Calculated properties

[r²SCAN+rVV10] Rb2Sn2(NH3) [No. 14], recoil-free γ-ray resonance absorption by tin-119: average Mössbauer isomer shift (IS) referenced to CaSnO3 or SnO2 = 2.26 mm/s
[r2SCAN] LiY2AgS4 [No. 10]: formation energy from the elements = -1.82 eV/atom
[r2SCAN] Y5Hf3N8 [No. 166]: mean Bader atomic volume of yttrium = 12.8 Å³, mean Bader atomic volume of hafnium = 11.4 Å³, mean Bader atomic volume of nitrogen = 14.3 Å³
[r2SCAN] Sc2AgAl2 [P4/mbm]: average partial charge on scandium by Bader partitioning = 1.43 e, average partial charge on silver by Bader partitioning = -1.90 e, average partial charge on aluminum by Bader partitioning = -0.47 e
[MS2] 211 MAX phase vanadium aluminum carbide: electronic DOS in a window of about ±0.4 eV centered on the Fermi energy = 0.543 states/eV per atom
[r²SCAN+rVV10] Cd2TeSe [R3m]: first-neighbor distance r(Cd–Se) = 2.64 Å, first-neighbor distance r(Cd–Te) = 2.78 Å
[r²SCAN+rVV10] PbSe (lead(II) selenide) [No. 139] (remark: elastically unstable): ρ_calc = 7.69 g/cm3 [expt.: PbSe (Fm-3m): density 8.3 g/cm³]
[r²SCAN+rVV10 with HSE06 band edges] Pm-3m FeRh(110) on I-42d CdSnAs2(110) (remark: this method failed a lab check: a barrier's change between two metals on one substrate): electron Schottky barrier = -0.42 eV, hole Schottky barrier = 0.62 eV
[r²SCAN with HSE06 band edges] ordered Mg0.5Hg0.5O [No. 166], Li_Mg, in equilibrium with the phases into which the crystal would decompose (remark: further charges may be stable): defect formation energy at mid-gap = 1.49 eV
[SevenNet-0 (machine-learned potential)] TiAg6Al5 [No. 65], +1% biaxial strain in the (001) plane: V/N = 17.0 Å^3/atom
[r2SCAN] SbVO4 [P21/c], (001) surface, 5.2 Å film (remark: not the ground state): E_surf = 0.71 J/m²
[r2SCAN] NiPd6Zn5 [No. 65]: occupation n_3d per Ni atom = 8.8, mean energy of the filled nickel 3d states measured from the Fermi level = -1.60 eV, occupation n_4d per Pd atom = 9.5, mean energy of the filled palladium 4d states measured from the Fermi level = -3.25 eV, occupation n_3d per Zn atom = 10, mean energy of the filled zinc 3d states measured from the Fermi level = -7.40 eV
[HSE06+BSE] LiCaCoH6 [No. 216], +2% biaxial strain in the (110) plane: 589 nm refractive index with excitonic contributions included = 2.037
[r2SCAN] FeNiPd4 [No. 12]: product of resistivity and electron mean free path along the least favourable axis = 12.4 ×10⁻¹⁶ Ω m², transport spin polarization P_t = 37 %
[r²SCAN+SOC] Ni2Rh4Zn [No. 12]: magnetic hardness parameter κ = 1.29, upper limit of the energy product = 44 kJ/m³, spin-only magnetisation = 0.47 T
[r2SCAN] double perovskite Sr2CaTeO6: Sr RMS displacement per axis at 0 K = 0.041 Å, Ca RMS displacement per axis at 0 K = 0.043 Å, Te RMS displacement per axis at 0 K = 0.028 Å, O RMS displacement per axis at 0 K = 0.059 Å